DFT results

Task: estimate the r2SCAN meta-GGA result for AlNb₄Sb₂ (I4/mcm, No. 140).
Answer: magnetic moment 0.00 μB per formula unit

Task: estimate the PBEsol+U result for GaMnInF₆ (P312, No. 149).
Answer: total spin moment 5.00 μB per formula unit

Task: estimate the r²SCAN+rVV10 result for MoSnO₄F₂ (P2₁/m, No. 11).
Answer: magnetic moment 0.00 μB per formula unit

Task: estimate the r2SCAN meta-GGA result for LiRb₂AsO₄ (Cmc2₁, No. 36).
Answer: magnetic moment per formula unit 0.00 μB

Task: estimate the r2SCAN meta-GGA result for Ir₂NaP₂ (P3₁21, No. 152).
Answer: total spin moment 0.00 μB/formula unit

Task: estimate the r2SCAN meta-GGA result for Co₅HgF₁₂ (Cmmm, No. 65) (remark: another spin order may be lower).
Answer: magnetic moment 14.99 μB per formula unit

Q: What does r2SCAN meta-GGA give for Hf2ZrAlC2 (P63/mmc)?
A: The total magnetic moment per formula unit is 0.00 μB.

Task: estimate the r²SCAN+rVV10 result for MoCoPd3P5 (Pbca).
Answer: magnetic moment 0.00 μB per formula unit

Task: estimate the r2SCAN meta-GGA result for ReV₃ (Fm3̄m, No. 225) (remark: the magnetic order is undecided).
Answer: total magnetic moment per formula unit 0.21 μB

Task: estimate the r2SCAN meta-GGA result for IrO2H (R-3m).
Answer: total magnetization 0.00 μB per formula unit

Task: estimate the r2SCAN meta-GGA result for CuTmTeS (P2₁/c, No. 14) (remark: 4f moments left out).
Answer: net moment per formula unit 0.00 μB

Q: What does r2SCAN meta-GGA give for Laves phase Bi₂Cs (Fd3̄m, No. 227)?
A: The total magnetization per formula unit is 0.00 μB.

Q: What does r²SCANh give for Mo₈ScPr₄Li₃O₃₂ (C2, No. 5) (remark: 4f moments left out; the magnetic order is undecided)?
A: The total magnetic moment is 2.00 μB/formula unit.

Q: What does HSE12 give for CrCa₂O₃Cl (P4/nmm, No. 129) (remark: another spin order may be lower)?
A: The magnetic moment is 3.00 μB per formula unit.

Task: estimate the vdW-DF result for PtFeMn (Cm, No. 8).
Answer: net moment 0.00 μB/formula unit

Q: What does TASK give for AlCo₂Fe (Fm3̄m, No. 225)?
A: The total magnetization per formula unit is 5.12 μB.

Task: estimate the r2SCAN meta-GGA result for RhCa₂O₄ (I4/mmm, No. 139) (remark: the magnetic order is undecided).
Answer: net moment per formula unit 1.06 μB

Q: What does r2SCAN meta-GGA give for VFe6Al5 (P2/m)?
A: The total magnetic moment is 0.00 μB per formula unit.

Task: estimate the RPBE result for MnCo (Pm3̄m, No. 221).
Answer: total magnetic moment 4.07 μB per formula unit

Task: estimate the r2SCAN meta-GGA result for Gd2Ge2O7 (P1) (remark: the magnetic order is undecided).
Answer: total magnetic moment 0.00 μB per formula unit

Q: What does r²SCAN+rVV10 give for Mg2BN2F (P-6m2)?
A: The net moment is 0.00 μB/formula unit.

Task: estimate the r2SCAN meta-GGA result for SnInCuSe₄ (I4̄, No. 82).
Answer: total spin moment 0.00 μB per formula unit

Task: estimate the optB86b-vdW result for IrTeBr (Pmmn, No. 59).
Answer: net moment per formula unit 0.00 μB

Q: What does r²SCAN+U give for elpasolite-type FeLiK₂F₆?
A: The magnetic moment per formula unit is 0.00 μB.